ScPtAg in P4/nmm, neutral Sc vacancy defect, 24-atom supercell; DFT-r2SCAN; mean outward shift of the defect site's first shell of neighbours: -0.148 Å; largest shift of a host atom: 0.404 Å
Mg$_2$CdO$_3$ in P-3m1, H in an interstitial position; DD-RSH-CAM (remark: further charges may be stable); transition level above valence band (+1/-1): 4.84 eV; transition level below conduction band (+1/-1): 0.16 eV
Nd3CuSiS7 in P63; DFT-r2SCAN; electron Frohlich coupling: 1.44; electron polaron binding: 47 meV; electron polaron mass: 0.98 m_e; hole Frohlich coupling: 2.09; hole polaron binding: 68 meV; hole polaron mass: 2.2 m_e
orthorhombic palladium diselenide in Pbca; r2SCAN+rVV10; field gradient Vzz (Se): 36.9 ×10²¹ V/m²; field gradient's asymmetry (Se): 0.46
K$_2$VW$_3$O$_{12}$ in C2/m; r2SCAN+U shifted to the HSE06 gap; refractive index at 589 nm (at 50° from c): 2.20; refractive index at 589 nm (along b): 2.21; refractive index at 589 nm (at 15° from a): 2.38
FeHf electrode on Al$_2$O$_3$; DFT-r2SCAN (remark: a learned potential made the glass; this method failed a lab check: effective work function on HfO₂); effective work function: 3.71 eV
Ca$_2$Co$_3$Au in R-3m; AM05; net moment: 0.6 μB/atom
VMoB$_3$ in Amm2, superlattice with a 1 + 1 repeat; SOGGA; volume: 9 Å³/atom
titanium oxysulfate (TiO(SO$_4$)) in Pnma; DFT-r2SCAN; density: 3.12 g/cm³; energy above competing phases: 22 meV/atom; cohesive energy: 5.32 eV/atom; vs experiment: TiO(SO4) (orthorhombic, Pmn21): density 2.96 g/cm³
KBaAsS3 in P21/c; r2SCAN+rVV10 shifted to the HSE06 gap; refractive index at 589 nm (nearly perpendicular to the ab plane): 2.26; refractive index at 589 nm (along b): 2.29; refractive index at 589 nm (at 3° from a): 2.35
GaN channel with an Al$_{0.9}$Si$_{0.1}$O$_{1.55}$ dielectric; r2SCAN with hybrid band edges (remark: a learned potential made the glass; this method failed a lab check: barrier for electrons); electron barrier: 2.674 eV
HfZr$_2$N$_4$ in Cm; DFT-PBEsol; bulk modulus: 199 GPa